DFT results

Q: What does r2SCAN+rVV10 with HSE06 band edges give for orthorhombic YScO3(001) with a tetragonal TaP(101) overlayer (remark: this method failed a lab check: a barrier's change between two metals on one substrate)?
A: The Schottky barrier to the conduction band is 2.77 eV and the Schottky barrier to the valence band is 3.53 eV.

Q: What does r2SCAN+rVV10 with HSE06 band edges give for the KMgF3(110) (cubic perovskite type)–In(101) interface?
A: The Schottky barrier to the conduction band is 3.00 eV.

Task: estimate the r2SCAN+rVV10 with HSE06 band edges result for Pm-3m TmAu(110) on I41/a SrMoO4(101) (remark: this method failed a lab check: a barrier's change between two metals on one substrate; 4f levels left out).
Answer: Schottky barrier to the conduction band 0.42 eV and Schottky barrier to the valence band 4.76 eV

Q: What does r2SCAN+rVV10 with HSE06 band edges give for the BaO-terminated BaZrO3(001) (cubic perovskite type)–W(110) interface (remark: the interface didn't stay intact)?
A: The Schottky barrier to the conduction band is 1.35 eV.

Q: What does r2SCAN+rVV10 with HSE06 band edges give for the Bi2O3(010) (bismite type)–Pt(111) interface?
A: The Schottky barrier to the conduction band is 1.76 eV.

Task: estimate the r2SCAN with HSE06 band edges result for Si(110) with a WSi2 overlayer, with interfacial Mo (remark: this method failed its lab check).
Answer: Schottky barrier to the conduction band 0.59 eV and Schottky barrier to the valence band 0.53 eV

Task: estimate the r2SCAN+rVV10 with HSE06 band edges result for tetragonal AlInAs2(100) [zincblende (110)] with a monoclinic Ni3Sn4(001) overlayer (remark: this method failed a lab check: a barrier's change between two metals on one substrate).
Answer: Schottky barrier to the conduction band 0.41 eV and Schottky barrier to the valence band 0.99 eV

Q: What does r2SCAN+rVV10 with HSE06 band edges give for hexagonal MgTe(10-10) with a W(111) (Im-3m) overlayer (remark: this method failed a lab check: a barrier's change between two metals on one substrate)?
A: The Schottky barrier to the conduction band is 1.55 eV and the Schottky barrier to the valence band is 1.56 eV.

Q: What does r2SCAN with hybrid band edges give for a-ScTaO4 in contact with GaN (remark: a learned potential made the glass; this method failed a lab check: barrier for electrons)?
A: The conduction band offset (CBO, ScTaO4 relative to GaN) is 1.578 eV.

Q: What does r2SCAN with HSE06 band edges give for Si(111) with a Hf2Si overlayer, with interfacial B (remark: this method failed its lab check)?
A: The Schottky barrier to the conduction band is 0.50 eV and the Schottky barrier to the valence band is 0.62 eV.

Task: estimate the r2SCAN+rVV10 with HSE06 band edges result for Fm-3m Pt(111) on Pnma SnSe(100) (remark: this method failed a lab check: a barrier's change between two metals on one substrate).
Answer: Schottky barrier to the conduction band 0.336 eV and Schottky barrier to the valence band 0.647 eV

Q: What does r2SCAN with HSE06 band edges give for α-Ga2O3(0001) with a NbB2 overlayer (remark: this method failed its lab check)?
A: The Schottky barrier to the conduction band is 0.42 eV and the Schottky barrier to the valence band is 4.20 eV.